DFT results

Within r²SCAN, the 189Os Mössbauer resonance in OsK$_{3}$Rb$_{2}$O$_{6}$ (C2/m) is found to have an isomer shift against a source of ¹⁸⁹Ir (Os) of -1.67 mm/s.
The 189Os Mössbauer resonance in Os$_{2}$Eu$_{2}$Si$_{2}$B (C2/m) was studied in r²SCAN, where its isomer shift against a source of ¹⁸⁹Ir (Os) equals -0.55 mm/s.